[r²SCANh] Te2O3F2 (P-1): calculated direct band gap = 4.684 eV, median optical transition energy = 8.254 eV